Sc6CrTe2 in P-62m by r2SCAN+SOC => magnetic anisotropy constant -0.090 MJ/m³, magnetic anisotropy energy -0.11 meV per magnetic atom
Ra2GeS4(210) slab in Pnma by r2SCAN+rVV10 => surface energy 0.51 J/m²